Computed values

## YBe2B2C (I4/mmm, no. 139)
GGA-PBEsol results
unit cell volume (Z = 2): 122.3 Å³

## Mn2CoO3 (Immm, no. 71)
rigid-ion Morse (force field) results
cell volume (Z = 2): 125.7 Å³

## Pd2Ni2GeSi3 (Pm)
SevenNet-0 (machine-learned potential) results
remark: doubtful: it relaxed to a cell whose proportions differ from the given one's by over 8%
volume of the conventional unit cell: 111.5 Å³
number of formula units Z: 1

## cubic GaV4Se8
BEEF-vdW results
unit-cell volume: 1096 Å³
number of formula units Z: 4
volume per atom: 21.07 Å³